DFT (r2SCAN) predicts that SrCa<sub>2</sub>CdF<sub>8</sub> (Pmmm) has a volume of 14.0 Å³ per atom.
OFR2 gives Ti<sub>4</sub>GaAlN<sub>2</sub> (P-6m2) a volume of 12.8 Å³ per atom.